First-principles data

BaSrNI (R-3m) was studied in r2SCAN+rVV10, where its rms displacement along one axis at 0 K (Ba) equals 0.040 Å, its rms displacement along one axis at 0 K (Sr) equals 0.043 Å, its rms displacement along one axis at 0 K (N) equals 0.072 Å and its rms displacement along one axis at 0 K (I) equals 0.043 Å.

Within r2SCAN+rVV10, Ag2HgGeTe3S (Cm) is found to have a band centre from the valence band top (filled shells, S 3p) of -3.39 eV.